PBEsol+D3 predicts that ilmenite CdSnO$_{3}$ [R-3, no. 148] ((0001) in-plane biaxial strain of -0.5%) has a computed smallest direct gap of 1.031 eV. When unstrained CdSnO3 (ilmenite, R-3) is measured, the band gap is 3.07 eV. PBEsol predicts that β-Sn [I41/amd] (+4.5% biaxial strain in the (001) plane, other dimensions held) has a mean distance to the nearest neighbour of 3.145 Å, a shortest distance from Sn to its first shell of neighbours of 3.145 Å and a longest distance from Sn to its first shell of neighbours of 3.167 Å.